Calculated properties

Compound & Space group & Functional & Result \\
\hline
AuCdSb & P213 & BEEF-vdW & unit cell volume (Z = 4) 318.0 Å³; volume per atom 26.50 Å³ \\
InN & - & PBE & unit cell volume 63.86 Å³; number of formula units Z 2 \\